We ran r2SCAN on PdP2O7 in P21/c and found that its calculated band gap is 1.31 eV.